Simulation summary

willemite-II silicon nitride by GFN1-xTB (tight binding) => conventional cell volume 291.9 Å³, number of formula units Z 4, volume per atom 10.43 Å³
alpha-PbO2-type tin dioxide (Pbcn, #60) by PET-OMat-S (machine-learned potential) => cell volume 148.5 Å³, number of atoms in the cell 12, volume per atom 12.37 Å³
tetragonal ZrPd₆Sb (P4/mmm, #123) by r²SCAN => conventional cell volume (8 atoms) 129.0 Å³
rhombohedral PrNiO₃ (R3̄c, #167) by r2SCAN+U => unit cell volume (hexagonal axes) 336.0 Å³, number of formula units Z 6
C14 ScMn₂ by r2SCANh => unit-cell volume (12 atoms) 221.5 Å³
tetragonal RaPtCm₂O₅ (P4/mbm, #127) by r²SCAN => conventional cell volume 273.2 Å³, number of atoms in the cell 18
Ga5AlAs5Sb (P3m1) by PET-OMat-S (machine-learned potential) => volume of the conventional unit cell (Z = 1) 297.2 Å³, volume per atom 24.77 Å³
trigonal KMgBiBr₆ (P312, #149) by HSE06 => unit cell volume 327.4 Å³, number of atoms in the cell 9
rhombohedral BAlNP (R3m, #160) by PBEsol => cell volume V (hexagonal axes, Z = 3) 137.3 Å³
orthorhombic SnSi₃ (Fmm2, #42) by PBE => unit cell volume 404.8 Å³, number of formula units Z 4
B1 cesium fluoride by WC => unit cell volume (8 atoms) 213.2 Å³, volume per atom 26.65 Å³
trigonal Zn₂SSe (P3m1, #156) by PET-OMat-S (machine-learned potential) => unit cell volume 175.2 Å³, number of formula units Z 2, volume per atom 21.90 Å³
Ta3WC2N2 (Cm) by PBE => unit-cell volume (Z = 2) 176.2 Å³, volume per atom 11.01 Å³
Mo3WSe12 (P4) by GFN1-xTB (tight binding) => conventional cell volume 424.2 Å³, number of atoms in the cell 16
rhombohedral Ti₈C₄ON₃ (R3̄m, #166) by r²SCAN => cell volume (hexagonal axes) 471.8 Å³, number of atoms in the cell 48, volume per atom 9.830 Å³
tetragonal KCd₂GaTe₄ (I4̄2m, #121) by HSE06+D3 => unit cell volume (Z = 2) 516.6 Å³
ReN (P63/mmc) by r²SCAN => unit-cell volume 38.96 Å³, number of formula units Z 2
rhombohedral Pd₃Co₂AgIn₂ (R3m, #160) by PBEsol => unit cell volume (hexagonal axes) 364.9 Å³, number of atoms in the cell 24, volume per atom 15.20 Å³
monoclinic sodium hexafluoronickelate(III) (C2/m, #12) by r2SCAN+U => unit cell volume (40 atoms) 491.2 Å³
orthorhombic Ca₂AgO₃ (Immm, #71) by r2SCAN+rVV10 => unit cell volume 162.0 Å³, number of atoms in the cell 12, volume per atom 13.50 Å³
delafossite palladium cobaltate (R3̄m, #166) by r2SCAN+U => unit cell volume (hexagonal axes) 123.1 Å³, number of atoms in the cell 12
orthorhombic Ta₃WMo₂ (Amm2, #38) by r²SCAN => volume of the unit cell 201.0 Å³, number of atoms in the cell 12
cubic AuZn (P2₁3, #198) by PBE => cell volume V (8 atoms) 131.6 Å³
triclinic AgInGeTeS₃ (P1, #1) by PET-OMat-S (machine-learned potential) => cell volume V (Z = 1) 195.9 Å³